crystal; symmetry; case; theory; result
SrCa₂Ti₂O₇; I4/mmm, No. 139; -; r²SCAN; "electrons per atom (filled shells, Ti 3d) 2.0; band centre from the valence band top (filled shells, Ti 3d) -3.41 eV; electrons per atom (filled shells, O 2p) 5.1; band centre from the valence band top (filled shells, O 2p) -2.21 eV"
SrTeSe3; Pnma; Te vacancy, in the growth that favours it most; r2SCAN+rVV10 with HSE06 band edges; "formation energy with Fermi level at valence band top (charge +2) 0.59 eV; formation energy with Fermi level at valence band top (charge +1) 0.89 eV; formation energy with Fermi level at valence band top (charge 0) 0.82 eV; formation energy with Fermi level at valence band top (charge -1) 1.86 eV; formation energy with Fermi level at valence band top (charge -2) 2.09 eV; formation energy with Fermi level at valence band top (charge -4) 2.57 eV"
ZrNi₄Zn; F4̄3m, No. 216; -; r²SCAN; "states at the Fermi level per eV per atom of its element (Zr 4d) 0.37; states at the Fermi level per eV per atom of its element (Ni 3d) 0.59; states at the Fermi level per eV per atom of its element (Zn 3d) 0.007"
LiMgPtSb; F-43m; -; r²SCAN; "reflectance (450 nm) 45 %; reflectance (550 nm) 44 %; reflectance (633 nm) 44 %; reflectance (650 nm) 44 %"
AmAgZnP₂; P3m1, No. 156; -; r²SCAN; "unscreened plasma energy of free electrons 3.01 eV; least unscreened plasma energy over polarisations 2.68 eV; lowest plasmon 15.09 eV; sunlight absorbed by an opaque piece 63 %; daylight through a 10 nm film 44 %; width of hyperbolic range 0.00 eV"
InGa₃Te₂Se₂; Cm, No. 8; uniaxially strained by -2% along [010]; r2SCAN+D3(BJ); volume 28.5 Å³/atom
CsSc₅S₈; C2/m, No. 12; -; r²SCAN; r2SCAN gap without the coupling 1.87 eV
HfSeS on Mo0.5W0.5Te2; -; -; r2SCAN+rVV10; "binding energy 15.5 meV/Å²; spacing 3.60 Å; interface dipole 0.119 eV"
HgCd₃Cl₈; R3̄m, No. 166; chlorine self-interstitial; r2SCAN+rVV10 with HSE06 band edges; emission width at 300 K (hole capture at charge -1) 0.59 eV
Au₄SnSb; C2/m, No. 12; -; r²SCAN; "interband ε2 (0.5 eV) 99; interband ε2 (0.75 eV) 75; interband ε2 (1 eV) 42; interband ε2 (1.25 eV) 34; interband ε2 (1.5 eV) 31; interband ε2 (2 eV) 18"
FeGeO₃(OH); Pm, No. 6; -; r2SCAN+U; bulk modulus 178 GPa
Ca₃Pd₂Al₂; Pbcm, No. 57; -; r²SCAN; "mean Bader basin volume (Ca) 15.4 Å³; mean Bader basin volume (Pd) 34.5 Å³; mean Bader basin volume (Al) 24.1 Å³"